DFT results

Within DFT-r2SCAN, Fe2P-type Ni2P is found to have an interband ε2 (3 eV) of 12 and an interband ε2 (5 eV) of 8.0.

tetragonal Ba8As5I in I-4, No. 82 was studied in r2SCAN+rVV10, where its mean Bader charge (Ba) equals 1.27 e, its mean Bader charge (As) equals -1.86 e and its mean Bader charge (I) equals -0.85 e.

P4/mbm Ta3B2(110) on C2/m NbSb2(001) was studied in r2SCAN+rVV10, where its work of separation equals 3.76 J/m², its shortest distance across equals 2.68 Å and its contact potential equals 1.17 eV.

Within DFT-r2SCAN, Sr2Rh3AgSb4 in P-4m2 is found to have an electrons per atom (filled shells, Rh 4d) of 8.6, a band centre from the Fermi level (filled shells, Rh 4d) of -2.39 eV, an electrons per atom (filled shells, Ag 4d) of 9.8, a band centre from the Fermi level (filled shells, Ag 4d) of -5.41 eV, an electrons per atom (filled shells, Sb 5s) of 1.6 and a band centre from the Fermi level (filled shells, Sb 5s) of -9.92 eV.

Within DFT-HSE06, monoclinic SrBaGeO4 in P2_1/m, No. 11 is found to have a calculated least direct gap of 5.49 eV and a calculated band gap with spin-orbit coupling of 5.50 eV.

A V_O center in high-temperature hexagonal Al2BaO4 (2c (1/3, 2/3, 0.25), at the chemical potentials most favorable to the defect) was studied in r2SCAN with HSE06 band edges (remark: further charges may be stable; The perfect crystal gains by a distortion that a defect or a carrier set off in another calculation, so it is probably unstable at 0 K, and these numbers are for the undistorted form), where its formation energy with Fermi level at valence band top (charge +2) equals -5.11 eV, its formation energy with Fermi level at valence band top (charge +1) equals -2.39 eV and its formation energy with Fermi level at valence band top (charge 0) equals 0.86 eV.

Within r2SCAN+U, monoclinic InFeNiO4 in P2_1/m, No. 11 is found to have a formation energy of -1.60 eV/atom.

orthorhombic BiZn2O6P in Pnma, No. 62 was studied in DFT-r2SCAN, where its bulk modulus equals 112 GPa.

Within DFT-r2SCAN, ZrTiAg2Si4 in P4mm is found to have a resistivity at 300 K of 41.8 μΩ cm.

huntite-type NdAl3B4O12 was studied in DFT-r2SCAN, where its vibrational free energy (50 K) equals 108 meV/atom, its vibrational free energy (100 K) equals 107 meV/atom, its vibrational free energy (200 K) equals 103 meV/atom, its vibrational free energy (298 K) equals 93 meV/atom, its vibrational free energy (600 K) equals 35 meV/atom and its vibrational free energy (1000 K) equals -91 meV/atom.

Within DFT-HSE06, Ca2MgRhO6 in P21/c is found to have a calculated band gap of 1.35 eV.

Within HSE06 + spin-orbit coupling, hole transport in rhombohedral AgY2F7 in R-3m, No. 166 (remark: The holes are so heavy that they may hop rather than move in bands, which the calculation assumes) is found to have a highest power factor over relaxation time (300 K) of 4.1 ×10¹⁰ W/(m K² s), a highest power factor over relaxation time (600 K) of 8.8 ×10¹⁰ W/(m K² s) and a highest power factor over relaxation time (900 K) of 9.8 ×10¹⁰ W/(m K² s).